CaMgSn6 [P4/mmm], neutral vacant Ca site, 32-atom supercell by r2SCAN+SOC -> mean density of states in a window of roughly ±0.4 eV centred on E_F 0.436 states/eV per atom
V6RhCu [Pm-3], neutral C interstitial, 32-atom cell by DFT (r2SCAN) -> mean density of states in a window of roughly ±0.4 eV centred on E_F 0.992 states/eV per atom
K2HfTaO6 [I4/mmm] by DFT (r2SCAN) -> mean density of states in a window of roughly ±0.4 eV centred on E_F 0.470 states/eV per atom
VWMoRu [F-43m], Ti substituting for V, 1 in 8 by DFT-PBEsol -> mean density of states in a window of roughly ±0.4 eV centred on E_F 0.942 states/eV per atom
MgCd2Y3Au2Ag [Amm2], Amm2 ordered phase, 33% dissimilar pairs by DFT-PBEsol -> mean density of states in a window of roughly ±0.4 eV centred on E_F 0.673 states/eV per atom, relative energy taking the Amm2 atomic ordering with 67% unlike-species pairs as zero 5.822 meV/atom
PtPdSi [Pm], Ga substituting for Pt (site 1 of 3), 1 in 12 by OFR2 -> mean density of states in a window of roughly ±0.4 eV centred on E_F 0.177 states/eV per atom
Mn5FeC2 [Pmn21] by DFT (LDA) -> mean density of states in a window of roughly ±0.4 eV centred on E_F 1.156 states/eV per atom
Y5S7 [C2/m], neutral S interstitial, 36-atom cell by DFT-PBEsol -> mean density of states in a window of roughly ±0.4 eV centred on E_F 0.091 states/eV per atom
Ti4RhAu7 [C2/m] by PBEsol+SOC -> mean density of states in a window of roughly ±0.4 eV centred on E_F 1.008 states/eV per atom, largest local magnetic moment (spin contribution) 0.742 μB, maximum absolute m_orb over all atomic sites 0.008 μB
γ-Nb4N3, Ta replacing Nb (5-fold site), on 1 of 20 sublattice sites by hybrid DFT (HSE06) -> mean density of states in a window of roughly ±0.4 eV centred on E_F 0.313 states/eV per atom
Tl2CuNiF6 [P4/mmm], neutral F vacancy (next to 1 Cu and 1 Ni), 30-atom cell by r2SCAN+rVV10 (remark: not the ground state) -> mean density of states in a window of roughly ±0.4 eV centred on E_F 0.119 states/eV per atom, degree of spin polarisation around E_F -96.98 %, net magnetic moment of the simulation cell (spin only) 8 μB, largest local magnetic moment (spin contribution) 1.755 μB
Ti3Ni2PdGe3 [Amm2] by DFT (LDA) -> mean density of states in a window of roughly ±0.4 eV centred on E_F 0.684 states/eV per atom, formation energy referenced to the P-62m phases of TiPdGe and TiNiGe 3.151 meV/atom
Ba2Zr6O13 [C2/m] by vdW-DF2 -> mean density of states in a window of roughly ±0.4 eV centred on E_F 0.183 states/eV per atom
TaTiCo4Al10 [C2/m] by hybrid DFT (HSE06) -> mean density of states in a window of roughly ±0.4 eV centred on E_F 0.357 states/eV per atom
Y2Cu3Si [Pmm2], Al substituting for Si, 1 in 4 by DFT-PBEsol -> mean density of states in a window of roughly ±0.4 eV centred on E_F 0.594 states/eV per atom
SrAu3Ga4 [P4/mmm] by DFT-PBEsol -> mean density of states in a window of roughly ±0.4 eV centred on E_F 0.363 states/eV per atom
B2 MnPd by HSE03 -> mean density of states in a window of roughly ±0.4 eV centred on E_F 0.382 states/eV per atom, largest local magnetic moment (spin contribution) 4.403 μB; vs experimental value: MnPd (CuAuI type, P4/mmm): ordered moment = 4.4 μB (for Mn, 298 K, neutron diffraction)
Ta2NbIr3Ga3 [Amm2], Amm2 ordered phase, 0% dissimilar pairs by OFR2 -> mean density of states in a window of roughly ±0.4 eV centred on E_F 0.372 states/eV per atom
Co5Al6 [Immm] by DFT (r2SCAN) -> mean density of states in a window of roughly ±0.4 eV centred on E_F 0.397 states/eV per atom
η-Nb3Cr3C, W replacing Nb, on 1 of 12 sublattice sites by DFT (r2SCAN) -> mean density of states in a window of roughly ±0.4 eV centred on E_F 0.757 states/eV per atom
PdCo7Si2Ge2 [Pm], neutral vacant Co site (site 7 of 7), 24-atom supercell by DFT (r2SCAN) -> mean density of states in a window of roughly ±0.4 eV centred on E_F 0.548 states/eV per atom, degree of spin polarisation around E_F -32.88 %, net magnetic moment of the simulation cell (spin only) 10.76 μB, largest local magnetic moment (spin contribution) 1.779 μB
Ta3VCo2 [Fmm2] by DFT-PBEsol -> mean density of states in a window of roughly ±0.4 eV centred on E_F 1.006 states/eV per atom, frequency of the highest optical mode at Γ in the computed cell 345.4 cm-1
germanium diarsenide [Pa-3] by DFT (LDA) -> mean density of states in a window of roughly ±0.4 eV centred on E_F 0.356 states/eV per atom
Cu2SnBi [P-6m2] by DFT (r2SCAN) -> mean density of states in a window of roughly ±0.4 eV centred on E_F 0.366 states/eV per atom